Computed values

Crystal; Space group; Method; Remark; Result
CaSrZr₂O₆; No. 38; MACE-MPA-0+D3(BJ) (machine-learned potential); -; "volume of the conventional unit cell 291.5 Å³; number of formula units Z 2"
Zr₄MoSi₃; No. 140; r²SCAN; -; "volume of the conventional unit cell 570.9 Å³; number of atoms in the cell 32"
Li₅Cu₂Ni₃O₁₀; No. 2; r²SCAN; -; volume of the conventional unit cell (Z = 1) 168.6 Å³
chalcostibite copper antimony disulfide; -; r²SCAN; -; volume of the conventional unit cell (Z = 4) 335.8 Å³
MoRh₂; No. 63; OFR2; -; "volume of the conventional unit cell 168.3 Å³; number of formula units Z 4; volume per atom 14.02 Å³"
Zr₂Zn₃Ga; No. 25; BLYP; -; "volume of the conventional unit cell (Z = 1) 107.9 Å³; volume per atom 17.98 Å³"
Hf₃TiS₈; No. 12; PET-OMAD-S (machine-learned potential); -; "volume of the conventional unit cell 495.0 Å³; number of formula units Z 2; volume per atom 20.62 Å³"
TaMoIr₂Co₄; No. 65; PET-OMat-S (machine-learned potential); -; volume of the conventional unit cell (16 atoms) 206.6 Å³
TlAs₄O₆Br; No. 191; optB86b-vdW; -; "volume of the conventional unit cell 220.2 Å³; number of formula units Z 1"
Sr₈MgAg₂; No. 12; r²SCAN; -; "volume of the conventional unit cell (22 atoms) 948.0 Å³; volume per atom 43.09 Å³"
CoNi5Si3; I-4m2; r²SCAN; -; "volume of the conventional unit cell 216.8 Å³; number of atoms in the cell 18"
SrLaKSSe₂; No. 63; r2SCAN+D3(BJ)-ATM; -; "volume of the conventional unit cell 1458 Å³; number of atoms in the cell 24; volume per atom 60.73 Å³"
MoCuNi₂; No. 25; GGA-PBEsol; -; volume of the conventional unit cell (Z = 1) 47.45 Å³
Sr₂IrGa₂; No. 12; MACE-MPA-0 (machine-learned potential); -; "volume of the conventional unit cell 528.0 Å³; number of formula units Z 4"
CsAg₂RhCl₆; No. 148; GGA-PBEsol; -; volume of the conventional unit cell (hexagonal axes, 30 atoms) 879.1 Å³
Ba₄La₄Sb₃As; No. 38; MACE-MPA-0 (machine-learned potential); -; "volume of the conventional unit cell 888.7 Å³; number of formula units Z 2"
CsKAuAs; No. 40; PET-MAD-S 1.6 (machine-learned potential); -; volume of the conventional unit cell (16 atoms) 541.0 Å³
CdHgTe2; P-4m2; r²SCAN; -; "volume of the conventional unit cell 141.6 Å³; number of formula units Z 1"
ScMnCo; No. 38; MACE-MPA-0 (machine-learned potential); -; "volume of the conventional unit cell 333.4 Å³; number of atoms in the cell 24"
W5Ir4Ni; P4/mmm; GGA-PBEsol; -; volume of the conventional unit cell (10 atoms) 143.8 Å³
yttrium monosilicide (YSi); No. 11; HSE; -; volume of the conventional unit cell (4 atoms) 86.17 Å³
rubidium tetrafluoroborate (RbBF₄); No. 62; r2SCAN+rVV10; -; volume of the conventional unit cell (Z = 4) 348.7 Å³
Ga₂CrS₄; No. 2; r2SCAN+rVV10; -; "volume of the conventional unit cell 140.8 Å³; number of formula units Z 1; volume per atom 20.11 Å³"
wolframite-type nickel molybdate; -; GGA-PBEsol; not the ground state; "volume of the conventional unit cell 122.7 Å³; number of atoms in the cell 12"